First-principles data

Task: estimate the DFT-r2SCAN result for beta-Ca₃N₂ (at 300 K).
Answer: third-order force as a percentage of the second-order force for classical thermal displacements 16, four-phonon percentage of the total scattering rate of heat-carrying phonons 3 and percentage contribution of tunneling to thermal conductivity 5

Q: What does DFT-r2SCAN give for monoclinic NbO₂ (space group C2, no. 5) (at 600 K)?
A: The third-order force as a percentage of the second-order force for classical thermal displacements is 22, the four-phonon percentage of the total scattering rate of heat-carrying phonons is 10 and the percentage contribution of tunneling to thermal conductivity is 13.